Calculated properties

Formula; Symmetry; Method; Remark; ΔHf [eV per atom]
NbTa3B4; Pmm2; r2SCAN+rVV10; doubtful: it includes the strain energy of another functional's geometry; -0.87